1. Bi4HgS7 (Cm): r2SCAN+rVV10 shifted to the HSE06 gap theoretical absorption onset energy minus bandgap 0.54 eV, lowest photon energy with direct absorption coefficient α_dir ≥ 10 μm⁻¹ 2.38 eV, direct optical absorption coefficient α at λ = 589 nm 1.9 per μm, ideal PCE at 0.5 μm absorber thickness (direct transitions only) 17.1 %
2. monoclinic Ba2CoRuO6 (Cm): r2SCAN+U shifted to the HSE06 gap theoretical absorption onset energy minus bandgap 0.18 eV, lowest photon energy with direct absorption coefficient α_dir ≥ 10 μm⁻¹ 2.33 eV, direct optical absorption coefficient α at λ = 589 nm 1.0 per μm, ideal PCE at 0.5 μm absorber thickness (direct transitions only) 21.8 %